Computed values

At the HSE06 with spin–orbit coupling level, SnBe2SiAs4 (space group I-4, No. 82) shows a ratio of electrical conductivity to relaxation time at 600 K without doping of 2.1e-05 ×10¹⁸ per Ω m s and a ratio of electrical conductivity to relaxation time at 900 K without doping of 0.0023 ×10¹⁸ per Ω m s. According to r2SCAN with spin–orbit coupling, holes in AgVOF4 (space group P21/c) (remark: The holes are so heavy that they may hop rather than move in bands, which the calculation assumes) has a thermopower at 300 K for a doping level of 1e+18 cm⁻³ of 744 μV K⁻¹, a thermopower at 300 K for a doping level of 1e+19 cm⁻³ of 546 μV K⁻¹, a thermopower at 300 K for a doping level of 1e+20 cm⁻³ of 347 μV K⁻¹ and a thermopower at 300 K for a doping level of 1e+21 cm⁻³ of 147 μV K⁻¹. At the r2SCAN level, Zn2GeSe4 (space group I-42m, No. 121) shows an electric field gradient V_zz at Zn of 0.47 ×10²¹ V/m², a η_Q(Zn) of 0.00, a magnitude of the Zn quadrupole coupling constant of 1.38 MHz, a highest ν_NQR(Zn) of 0.414 MHz, an electric field gradient V_zz at Ge of 0.24 ×10²¹ V/m² and a η_Q(Ge) of 0.00. According to HSE06, LaHfCu2 (space group P4/mmm) has an E_f of -0.05 eV/atom. According to r2SCAN+rVV10, SmNa3Br6 (space group R-3, No. 148) has an elastic constant C11 of 25.7 GPa, an elastic constant C12 of 10.6 GPa, an elastic constant C13 of 16.8 GPa, an elastic constant C33 of 38.3 GPa, an elastic constant C44 of 11.7 GPa and an elastic constant C14 of -0.6 GPa. At the r2SCAN level, the (110) surface of BaSrTi2O6 (space group P4mm) shows a surface energy per unit area of 1.18 J/m^2. According to r2SCAN, Al4PbBaO8 (space group Ama2, No. 40) has a high-frequency dielectric constant ε_∞ (r2SCAN) of 3.14. At the r2SCAN level, A15 trivanadium silicide shows a theoretical density of 5.87 g/cm3. When it is measured, the density is 5.7 g/cm³ (298 K). According to EAM (force field), Al2MoTi3 (space group P-3m1, No. 164) has an elastic constant C44 of 24.78 GPa, a Hill-averaged Poisson ratio of 0.365, a polycrystalline P-wave velocity of 5.611 km/s, a polycrystalline transverse sound velocity of 2.586 km/s and a Debye temperature from elastic wave velocities of 332.9 K. According to PBEsol, BeLiSb (space group P6_3mc, No. 186) has a lowest zone-centre optic mode frequency (negative when imaginary) of 93.49 cm⁻¹, an average lattice thermal conductivity at 300 K of 11.99 W/m·K, an in-plane (⊥ c) lattice thermal conductivity at 300 K of 10.57 W/m·K and an average κ_L at 300 K (isotopically pure) of 12.34 W/m·K. At the r2SCAN level, KScS2O8 (space group P-3m1, No. 164) shows an electron effective mass of 1.50 m₀. At the LDA level, FeMoV2 (space group Fm-3m, No. 225) shows an electronic DOS in a window of about ±0.4 eV centered on the Fermi energy of 0.845 states/eV per atom. At the r2SCAN+U+rVV10 level, SnCo2RbCl8 (space group R-3, No. 148) shows a density of states effective mass for electrons of 1.1 m₀, a N_c at 300 K of 2.7e+19 cm^-3, an energy offset of the next same-spin conduction band of 3.59 eV, an exchange splitting between the conduction band minima of the two spin channels of 1.75 eV, an effective mass of holes of 7.8 m₀ and a hole density-of-states effective mass of 7.8 m₀. At the r2SCAN+SOC level, K2BeGeCl6 (space group R3) shows a harmonic average of the effective mass of holes over crystal directions of 5.878 m₀. At the HSE06 with spin–orbit coupling level, holes in CsPt2Se3 (space group R-3m) shows a thermopower at 900 K for a doping level of 1e+18 cm⁻³ of 776 μV K⁻¹, a thermopower at 900 K for a doping level of 1e+19 cm⁻³ of 580 μV K⁻¹, a thermopower at 900 K for a doping level of 1e+20 cm⁻³ of 382 μV K⁻¹ and a thermopower at 900 K for a doping level of 1e+21 cm⁻³ of 193 μV K⁻¹. At the r2SCAN+rVV10 level, Ni2AsI (space group R3m, No. 160) (at 1.5 GPa) shows a length of lattice vector a of 3.670 Å, a c of 19.93 Å, a theoretical density of 6.840 g/cm3, a mean nearest-neighbour (NN) spacing of 2.353 Å, a smallest first-neighbour distance of arsenic of 2.306 Å and a distance from arsenic to the furthest atom in its first coordination sphere of 2.307 Å.